{"compound": "Ni2AuBi", "space_group": "F-43m", "method": "LDA", "unit cell volume (16 atoms) [Å³]": 251.4}
{"compound": "YPSe4", "space_group": "P-1", "method": "r²SCAN+D3(BJ)-ATM", "unit cell volume (12 atoms) [Å³]": 326.5}
{"compound": "V3Co7", "space_group": "C2/m", "method": "PET-OMAD-S (machine-learned potential)", "unit cell volume [Å³]": 212.1, "number of formula units Z": 2, "volume per atom [Å³]": 10.60}
{"compound": "Ca10NiCr9O38(O2)", "space_group": "C2", "method": "r²SCAN+U", "unit cell volume [Å³]": 1638, "number of formula units Z": 2}
{"compound": "Li2B3O2N2F", "space_group": "Cmc21", "method": "r²SCAN", "unit cell volume [Å³]": 266.8, "number of atoms in the cell": 40, "volume per atom [Å³]": 6.670}
{"compound": "YCd2AsO6", "space_group": "R3", "method": "HISS", "unit cell volume (hexagonal axes, Z = 3) [Å³]": 355.5}
{"compound": "SbGaP2", "space_group": "P3m1", "method": "PBEsol", "unit cell volume (Z = 2) [Å³]": 191.3}
{"compound": "iridium monosilicide (IrSi)", "space_group": "P213", "method": "PBEsol", "unit cell volume (Z = 4) [Å³]": 105.8, "volume per atom [Å³]": 13.22}
{"compound": "NbAuLi", "space_group": "Cmme", "method": "r²SCAN", "unit cell volume [Å³]": 203.2, "number of formula units Z": 4, "volume per atom [Å³]": 16.93}
{"compound": "NaCaAlTeO6", "space_group": "R3", "method": "HSE06", "unit cell volume (hexagonal axes, 30 atoms) [Å³]": 318.9, "volume per atom [Å³]": 10.63}
{"compound": "Pd3In2", "space_group": "P-3m1", "method": "MACE-MPA-0 (machine-learned potential)", "unit cell volume (Z = 1) [Å³]": 98.39}
{"compound": "cadmium thiogallate (CdGa2S4)", "space_group": "P-42m", "method": "LDA", "unit cell volume (Z = 1) [Å³]": 150.5, "volume per atom [Å³]": 21.50}
{"compound": "B2 BeCo", "method": "LDA", "unit cell volume [Å³]": 16.29, "number of formula units Z": 1}
{"compound": "Ta2Nb2PN3", "space_group": "C2", "method": "PET-MAD-S 1.6 (machine-learned potential)", "unit cell volume [Å³]": 194.4, "number of atoms in the cell": 16, "volume per atom [Å³]": 12.15}
{"compound": "FeNiO2", "space_group": "Fd-3m", "method": "MACE-MPA-0 (machine-learned potential)", "remark": "not the ground state", "unit cell volume (Z = 16) [Å³]": 653.4, "volume per atom [Å³]": 10.21}
{"compound": "silver indium selenide (AgInSe2)", "space_group": "R-3m", "method": "r²SCAN", "unit cell volume (hexagonal axes) [Å³]": 270.8, "number of formula units Z": 3, "volume per atom [Å³]": 22.56}
{"compound": "Mg2In3CrS8", "space_group": "R-3m", "method": "r²SCAN", "unit cell volume (hexagonal axes) [Å³]": 906.4, "number of atoms in the cell": 42}
{"compound": "NaTl2VSe4", "space_group": "I-42m", "method": "r²SCAN+rVV10", "unit cell volume [Å³]": 436.8, "number of formula units Z": 2}
{"compound": "rubidium metasilicate (Rb2SiO3)", "space_group": "Cmcm", "method": "r²SCAN", "unit cell volume [Å³]": 441.1, "number of formula units Z": 4}
{"compound": "HgHO", "space_group": "C2/m", "method": "vdW-DF2", "unit cell volume (12 atoms) [Å³]": 227.9, "volume per atom [Å³]": 18.99}
{"compound": "Ba3NiScSiO4", "space_group": "P4/nmm", "method": "r²SCAN+rVV10", "unit cell volume [Å³]": 365.8, "number of formula units Z": 2}
{"compound": "IrGe4As3", "space_group": "P1", "method": "r²SCAN+rVV10", "unit cell volume [Å³]": 317.0, "number of formula units Z": 2}
{"compound": "Pt2Au13", "space_group": "P-1", "method": "r²SCAN", "unit cell volume (15 atoms) [Å³]": 257.9, "volume per atom [Å³]": 17.19}
{"compound": "NiGe2P3", "space_group": "Cm", "method": "SCAN", "unit cell volume (Z = 4) [Å³]": 443.4}